Calculated properties

ordered Ti0.5Zr0.5 in Pmma by GGA-PBEsol -> DOS within ~0.2 eV of EF 1.204 states/eV per atom, direction-averaged Drude plasma frequency 3.866 eV, ρ0λ averaged over transport directions 12.46 10⁻¹⁶ Ω m²
K2SnZn2Te4 in C2/m by LDA -> hole effective mass mh* harmonically averaged over directions 0.442 m0
hexagonal Mg2Ni in P6222 by r²SCAN -> temperature coefficient of resistivity at 300 K 0.36 % per K, volume resistivity at 77 K 3.2 uOhm cm, resistivity of a 8 nm nanowire along the most favorable of the three axes at 300 K 28 uOhm cm, electronic mean free path λ at T = 300 K weighted by contribution to the current 8.3 nm, Drude scattering time τ at 300 K 15 fs, electron thermal conductivity ke at 300 K (WF law) 38 W/m-K
RuAsTe in P21/c by r²SCAN -> number of electrons in occupied 5s states per Te atom 1.7, occupied Te 5s band centre relative to the VBM -11.50 eV, number of electrons in occupied 5p states per Te atom 4.0, occupied Te 5p band centre relative to the VBM -3.35 eV